First-principles data

## CdMgSSe (space group Pmm2)
DFT (LDA) results
conventional cell volume: 98.42 Å³
number of formula units Z: 1